Calculated properties

Formula; Symmetry; Theory; Remark; Result
Sc4Mo2In3C3; C2/c; r²SCAN; -; unit cell volume (48 atoms) 799.2 Å³
Br1 Eu4 H1 N2; R-3m, no. 166; r²SCAN; -; "conventional cell volume (hexagonal axes) 475.2 Å³; number of atoms in the cell 24"
intermetallic RuIr8; I4/mmm, no. 139; PBEsol; -; conventional cell volume (Z = 2) 251.3 Å³
intermetallic YMg9Pd2; I41/amd, no. 141; r²SCAN; -; unit cell volume (48 atoms) 1012 Å³
NaCrSn2O6; C2/c; PBE+U; -; unit-cell volume (Z = 4) 522.0 Å³
intermetallic TaMo3; Cmmm, no. 65; PBEsol; -; "cell volume 126.7 Å³; number of formula units Z 2"
lanthanum zinc silicide La3Zn4Si4; Immm, no. 71; r2SCAN+rVV10; -; unit cell volume (22 atoms) 446.6 Å³
intermetallic NiPd2CuSn2; Immm, no. 71; PBEsol; -; unit cell volume (Z = 2) 192.3 Å³
Pr (praseodymium); P63/mmc, no. 194; PBEsol+U; -; volume of the conventional unit cell (2 atoms) 68.63 Å³
lithium bismuth telluride LiBiTe2; R-3m, no. 166; PW91; -; "unit cell volume (hexagonal axes) 359.5 Å³; number of formula units Z 3"
Al1 B2 Ga2 P5; R3m, no. 160; LAK; -; volume of the conventional unit cell (hexagonal axes, 30 atoms) 516.9 Å³
KAuH2; I4/mcm; r2SCAN+rVV10; -; "unit cell volume (Z = 4) 260.2 Å³; volume per atom 16.26 Å³"
zinc tin oxide ZnSnO2; P4mm, no. 99; PBE+D3(BJ); doubtful; "cell volume V (4 atoms) 67.08 Å³; volume per atom 16.77 Å³"
Al1 Ga4 In1 N1 P5; Cm, no. 8; PBEsol; -; "volume of the conventional unit cell 462.5 Å³; number of atoms in the cell 24; volume per atom 19.27 Å³"
Na3LiW2Mo4Se8; P-1; r²SCAN; -; unit-cell volume (18 atoms) 364.3 Å³
intermetallic ThCd2; P6/mmm, no. 191; MACE-MPA-0 (machine-learned potential); -; "unit cell volume 77.21 Å³; number of atoms in the cell 3"